First-principles data

r2SCAN gives CaMg2Sb2 in Fdd2 an optical dielectric constant calculated with r2SCAN of 9.00.
r2SCAN gives TbPoF in P2_13 an optical dielectric constant calculated with r2SCAN of 7.89.